DFT results

Ba2MgSn6 (P-3m1) was studied in r2SCAN, where its volume of the unit cell equals 274.1 Å³ and its number of atoms in the cell equals 9.
Within r2SCAN, CGeOSr (P3m1) is found to have a unit cell volume of 76.56 Å³, a number of formula units Z of 1 and a volume per atom of 19.14 Å³.
Within PET-OMAD-S (machine-learned potential), β-N4Si3 is found to have a unit cell volume of 146.8 Å³ and a number of atoms in the cell of 14.
Within PET-OMAD-S (machine-learned potential), AgNbO3 (Cmcm) is found to have a unit cell volume of 476.9 Å³ and a number of atoms in the cell of 40.
CdHgS3Zn (C2) was studied in PET-OMAD-S+D3(BJ) (machine-learned potential), where its unit cell volume equals 465.2 Å³ and its number of formula units Z equals 4.
AcO4Ta (I4_1/a) was studied in r2SCAN, where its cell volume (Z = 4) equals 367.2 Å³ and its volume per atom equals 15.30 Å³.
Within PBEsol, Nb3Ti (Immm) is found to have a unit cell volume of 137.8 Å³ and a number of atoms in the cell of 8.
NiPt2B2 (R-3m) was studied in PBE, where its cell volume (hexagonal axes) equals 174.3 Å³ and its number of atoms in the cell equals 15.